According to LDA, Cu<sub>7</sub>GaCr<sub>6</sub>O<sub>14</sub> (space group R-3) has a spin-spiral wavenumber q (generalised Bloch theorem) of 320 ° per nm.